DFT results

EuGe2-type BaSi₂ / PET-OMAD-S (machine-learned potential) / unit cell volume: 73.73 Å³ / number of atoms in the cell: 3
orthorhombic VSeO₅ [Pnma, no. 62] / GGA-PBE / unit cell volume: 405.6 Å³ / number of formula units Z: 4
rhombohedral SnHgF₆ [R-3, no. 148] / PET-MAD-S 1.6 (machine-learned potential) / conventional cell volume (hexagonal axes, 24 atoms): 365.6 Å³
monoclinic TeOBr₂ [P2₁/m, no. 11] / r²SCAN+rVV10 / unit cell volume: 205.2 Å³ / number of atoms in the cell: 8
tetragonal PtRh₂Sc₃ [P4/mmm, no. 123] / r²SCAN+SOC (remark: doubtful: the k-mesh, or the interpolation on it, may be too coarse) / cell volume (6 atoms): 101.6 Å³ / volume per atom: 16.93 Å³
rhombohedral GaLu₃O₆ [R-3, no. 148] / HSE06 / conventional cell volume (hexagonal axes, Z = 6): 771.0 Å³ / volume per atom: 12.85 Å³
Cs3Co2NiF9 [Cm] / PBE+U / cell volume: 517.8 Å³ / number of atoms in the cell: 30
yavapaiite-type BaGeP₂O₈ [C2/m, no. 12] / r²SCAN / cell volume: 312.3 Å³ / number of atoms in the cell: 24 / volume per atom: 13.01 Å³
monoclinic Ga₂PtIrBa₂ [P2₁, no. 4] / r²SCAN / unit cell volume: 320.2 Å³ / number of formula units Z: 2
triclinic C₁₈H₁₇N₃OS [P-1, no. 2] / r²SCAN+rVV10 / unit cell volume: 740.8 Å³ / number of atoms in the cell: 80
orthorhombic CaBa₃Sr₂N₂Sb₂ [Fmmm, no. 69] / PET-OMat-S (machine-learned potential) / unit cell volume: 1223 Å³ / number of atoms in the cell: 40 / volume per atom: 30.59 Å³
rhombohedral Mg₃Ca₄ [R-3, no. 148] / PET-MAD-S 1.6 (machine-learned potential) / cell volume (hexagonal axes, Z = 6): 1399 Å³
monoclinic Ga₃InO₆ [Cm, no. 8] / r²SCAN / cell volume V (20 atoms): 227.9 Å³
orthorhombic InAgZr₂ [Pmmm, no. 47] / LDA / conventional cell volume: 78.41 Å³ / number of atoms in the cell: 4
orthorhombic VNbSc₂C₄ [Pmmn, no. 59] / r²SCAN / unit-cell volume (16 atoms): 179.8 Å³
rhombohedral Sn₃TiCa₄O₁₂ [R3c, no. 161] / r²SCAN / volume of the conventional unit cell (hexagonal axes, 120 atoms): 1476 Å³ / volume per atom: 12.30 Å³
orthorhombic VNO₂F₆ [Cmmm, no. 65] / HSE06+D3 / cell volume: 260.6 Å³ / number of atoms in the cell: 20
monoclinic Ti₂ZrHfTe₈ [P2/m, no. 10] / r²SCAN+D3(BJ) / unit cell volume: 689.6 Å³ / number of atoms in the cell: 24 / volume per atom: 28.73 Å³
RuPtNiAl [F-43m] / GGA-PBEsol / volume of the conventional unit cell: 213.2 Å³ / number of formula units Z: 4
monoclinic Y₂O₂IBr [C2/m, no. 12] / r²SCAN+D3(BJ) / conventional cell volume: 535.7 Å³ / number of formula units Z: 4
orthorhombic Sn₂GaPtSr [Fmm2, no. 42] / HSE06 / volume of the unit cell (Z = 4): 484.1 Å³ / volume per atom: 24.20 Å³
AuCuZn4 [C2/m] / PET-OMAD-S (machine-learned potential) / cell volume V: 165.5 Å³ / number of formula units Z: 2
rhombohedral B₂NSb [R3m, no. 160] / HSE06 / cell volume V (hexagonal axes, 24 atoms): 285.6 Å³
hexagonal MnHfC [P-62m, no. 189] / r²SCAN / cell volume (Z = 3): 99.54 Å³